Simulation summary

RbKBa2Ti2Nb2O12 in Pm / r²SCAN / conventional cell volume (20 atoms) 263.6 Å³
MnFe2Cl7 in P-1 / r²SCAN+rVV10 / conventional cell volume (20 atoms) 419.4 Å³ / volume per atom 20.97 Å³
MgTe₃O₈ in P4₂/m / r²SCAN+rVV10 / conventional cell volume 291.4 Å³ / number of formula units Z 2
(S8)3(AsBr3) in R3m / r²SCAN+rVV10 / conventional cell volume (hexagonal axes, 84 atoms) 2216 Å³